Calculated properties

compound; symmetry; functional; result
C13H18N2O4; Cc; r2SCAN+rVV10; "average volume of carbon atoms by Bader partitioning 10.2 Å3; average volume of hydrogen atoms by Bader partitioning 4.8 Å3; average volume of oxygen atoms by Bader partitioning 18.3 Å3; average volume of nitrogen atoms by Bader partitioning 14.9 Å3"
Ag8ZnGa2; C2/m; r²SCAN; "average volume of silver atoms by Bader partitioning 17.4 Å3; average volume of zinc atoms by Bader partitioning 13.9 Å3; average volume of gallium atoms by Bader partitioning 15.4 Å3"
Hf2Mn3Al; R-3m; r²SCAN; "average volume of hafnium atoms by Bader partitioning 16.4 Å3; average volume of manganese atoms by Bader partitioning 17.1 Å3; average volume of aluminum atoms by Bader partitioning 13.8 Å3"
AcOsH5; Cmcm; r²SCAN; "average volume of actinium atoms by Bader partitioning 22.9 Å3; average volume of osmium atoms by Bader partitioning 18.6 Å3; average volume of hydrogen atoms by Bader partitioning 6.8 Å3"
LaMg3Ag2; P6/mmm; r²SCAN; "average volume of lanthanum atoms by Bader partitioning 27.3 Å3; average volume of magnesium atoms by Bader partitioning 10.2 Å3; average volume of silver atoms by Bader partitioning 40.9 Å3"
Y2Rh3Ga; R-3m; r²SCAN; "average volume of yttrium atoms by Bader partitioning 14.9 Å3; average volume of rhodium atoms by Bader partitioning 20.8 Å3; average volume of gallium atoms by Bader partitioning 14.2 Å3"
HfNi9Al2; P4/mmm; r²SCAN; "average volume of hafnium atoms by Bader partitioning 11.7 Å3; average volume of nickel atoms by Bader partitioning 12.9 Å3; average volume of aluminum atoms by Bader partitioning 5.2 Å3"
Cs3RbNp2Te6; C2/m; r2SCAN+rVV10; "average volume of cesium atoms by Bader partitioning 42.0 Å3; average volume of rubidium atoms by Bader partitioning 29.0 Å3; average volume of neptunium atoms by Bader partitioning 23.1 Å3; average volume of tellurium atoms by Bader partitioning 51.8 Å3"
LaCoNi; P-6m2; r²SCAN; "average volume of lanthanum atoms by Bader partitioning 21.9 Å3; average volume of cobalt atoms by Bader partitioning 18.1 Å3; average volume of nickel atoms by Bader partitioning 18.2 Å3"
CuCdF4; I4/mcm; r2SCAN+U; "average volume of copper atoms by Bader partitioning 9.9 Å3; average volume of cadmium atoms by Bader partitioning 13.2 Å3; average volume of fluorine atoms by Bader partitioning 12.5 Å3"
SrPt2Ga4; Pnma; r²SCAN; "average volume of strontium atoms by Bader partitioning 16.7 Å3; average volume of platinum atoms by Bader partitioning 24.5 Å3; average volume of gallium atoms by Bader partitioning 15.6 Å3"
LaZnSn2; P4/nmm; r²SCAN; "average volume of lanthanum atoms by Bader partitioning 23.7 Å3; average volume of zinc atoms by Bader partitioning 17.7 Å3; average volume of tin atoms by Bader partitioning 31.3 Å3"